Calculated properties

Within r2SCAN meta-GGA, Hf1 Ni2 P4 Pd2 Zr2 [Pm] is found to have a reflectance at 450 nm of 46 %, a reflectance at 550 nm of 48 %, a reflectance at 633 nm of 51 % and a reflectance at 650 nm of 52 %.
Within PBEsol+DMFT, Se4 V3 [P-1] (+0.75% uniaxial strain along [100]) is found to have a largest paramagnetic-state d-shell local moment at long times of 2.167 μB and a largest equal-time local magnetic moment of any d shell of 2.587 μB.